[r²SCAN] orthorhombic MnGaSe3 in Pnma, orthorhombic, 300 K (remark: metallic, and in good metals electrons carry most of the heat; the lattice part leaves out scattering by electrons, so may be too high): phonon thermal conductivity along the a axis = 1.2 W/m·K, κ_L along b = 4.2 W/m·K, lattice thermal conductivity along [001] = 1.2 W/m·K
[r2SCAN+U shifted to the HSE06 gap] triclinic K3Ba2WO6 in P-1, triclinic: theoretical onset energy in excess of the band gap E_g = 0.49 eV, energy at which direct absorption first reaches 10 per micrometre = 4.15 eV, coefficient of direct absorption for 589 nm light = 1.1 per μm, ideal solar cell efficiency for a 0.5 μm thick absorber with direct absorption only = 17.1 %